Computed values

| Crystal | Symmetry | Functional | Absorption cross section per particle volume (C_abs/V) for a small sphere immersed in water, 400 to 700 nm [μm²/μm³] | Absorption cross section per particle volume (C_abs/V) for a small sphere immersed in water, 700 to 1350 nm [μm²/μm³] |
|---|---|---|---|---|
| CuHoAs2 | #129 | r2SCAN | 16 | 6.0 |
| PdNi3Y2Ge4 | #115 | r2SCAN | 21 | 6.5 |
| Ni2Ca3Ge8 | #65 | r2SCAN | 14 | 5.5 |
| Zn3YSi | #107 | r2SCAN | 12 | 5.2 |
| YLa2 | #166 | r2SCAN | 17 | 3.8 |
| SnLa2As | #63 | r2SCAN+rVV10 | 12 | 6.1 |
| MgRuRh6 | P4/mmm | r2SCAN | 7.2 | 1.7 |
| Fe3V2Ge | #194 | r2SCAN | 12 | 4.6 |